DFT results

film of bcc K(110) on monoclinic Y$_{2}$Si$_{2}$O$_{7}$(110) by r2SCAN+rVV10 (remark: this method failed a lab check: work of separation) → work of separation 0.437 J/m²
Ti$_{3}$HfCN$_{3}$ (Pm$\bar{3}$m), in the HfZr$_{3}$CN$_{3}$ lattice by PBEsol+DMFT → largest lasting moment of a d shell in the paramagnet 0.140 μB, largest instantaneous moment of a d shell 1.458 μB, mass enhancement of the quasiparticles 1.218
Rb$_{2}$U$_{3}$O$_{20}$I$_{4}$ (P$\bar{1}$) by DFT-r2SCAN → electron mass (along a) 12 m_e
Rh$_{2}$BaSi$_{9}$(021) slab (C2/c), outermost layer Si, subsurface BaRh, from the bulk band edges by DFT-r2SCAN → surface ionization energy 4.0 eV
Be$_{3}$ZnTe$_{4}$ (Pmn2$_{1}$), hydrogen interstitial (H$_{\mathrm{i}}$) by the study of a defect in HSE06 (with r2SCAN's lattice and size correction) → defect's donor level by HSE06, below the conduction-band bottom 1.85 eV, defect's acceptor level by HSE06, above the valence-band top 0.73 eV, defect's deepest level by HSE06, from the nearer band edge 0.73 eV, formation energy of interstitial H⁺ at the valence-band top, from H2 gas, by HSE06 1.46 eV
Sn2CN4 (Aea2), +2.4% uniaxial strain along [001] by DFT-r2SCAN → longest distance from N to its first shell of neighbours 2.046 Å, mean transverse strain -0.171 %
quaternary Heusler SnNiCoMn, biaxially strained by -0.5% in the (001) plane by HISS → volume 14 Å³ per atom
In$_{2}$Ca$_{3}$Sb$_{4}$ (Pnnm) by r2SCAN+SOC → r2SCAN gap with the coupling 0.10 eV
Ge4S7O (P1) by DFT-PBEsol → longitudinal speed of sound in a polycrystal 3.533 km/s, transverse speed of sound in a polycrystal 2.190 km/s, elastic Debye temperature 254.9 K
SrMgBi4O8 (Cm) by RS-DDH → calculated smallest direct gap 3.522 eV
film of body-centered tetragonal In(101) on hexagonal WS$_{2}$(0001) by r2SCAN+rVV10 → shortest distance across 3.14 Å, interface dipole -0.435 eV
hafnium disulfide (Fd$\bar{3}$m), lithium interstitial (Li$_{\mathrm{i}}$), Δμ at the growth limit of lowest defect ΔH$_{f}$ by r2SCAN with HSE06 band edges (remark: Its formation energy is below zero at every Fermi level, so either the crystal takes up this defect in bulk, or a competing phase that would limit it isn't listed) → formation energy with Fermi level at valence band top (charge +1) -1.89 eV, formation energy with Fermi level at valence band top (charge 0) -0.46 eV
Al2CO (Pna21) by DFT-HSE06 → calculated least direct gap 4.42 eV, calculated band gap with spin-orbit coupling 3.93 eV
NaYP₂S₆ (P1̄, no. 2) by r2SCAN shifted to the HSE06 gap → refractive index at 589 nm (at 48° from b) 2.28, refractive index at 589 nm (at 38° from a) 2.37, refractive index at 589 nm (at 36° from c) 2.50
MnCr$_{4}$Nb$_{5}$ (P4/mmm) by DFT-r2SCAN → calculated band gap 0.0 eV
SnCdGePAs (P1), sulfur at the arsenic position (S$_{\mathrm{As}}$), site fraction 1/7 by r2SCAN+SOC (remark: doubtful: it includes the strain energy of another functional's geometry) → substitution energy -0.3 eV
Rh6Al2B (Fm-3m) by DFT-PBEsol → lowest optical phonon at the zone centre (negative if imaginary) 26.00 cm⁻¹
diamond cubic silicon (Fd$\bar{3}$m), substitutional carbon atom complexed with a substitutional tellurium atom (C$_{\mathrm{Si}}$–Te$_{\mathrm{Si}}$) by DFT-HSE06 → binding energy (positive if they attract) (Fermi level at the valence band's top) -0.22 eV, binding energy (positive if they attract) (Fermi level at mid-gap) 0.40 eV, binding energy (positive if they attract) (Fermi level at the conduction band's bottom) 1.01 eV, binding energy (positive if they attract) (between neutral defects) 1.01 eV
B5P3Sb2 (R3m) by DFT-PBEsol (remark: without LO-TO splitting) → highest zone-center phonon frequency 787 cm⁻¹
Cd$_{3}$AsCl$_{3}$ (Pnma) by r2SCAN+rVV10 → hole mass (along b) 1.8 m_e, hole mass (along a) 3.5 m_e, hole mass (along c) 3.9 m_e
AgK$_{2}$As$_{3}$Se$_{6}$ (P2$_{1}$/c) by r2SCAN+rVV10 → formation energy -0.5 eV per atom
Cr₂VMoO₆ (R3, no. 146) by r2SCAN+U → energy above hull 22 meV/atom, density 5.55 g/cm³
CaSb$_{2}$F$_{12}$ (C2), freestanding sheet, 2-layer by r2SCAN+D4 → surface electron affinity 5.4 eV
TaTi$_{2}$B (Cmcm) by DFT-r2SCAN → states at the Fermi level per eV per atom of its element (Ti 3d) 1.12, states at the Fermi level per eV per atom of its element (Ta 5d) 0.68, states at the Fermi level per eV per atom of its element (B 2p) 0.14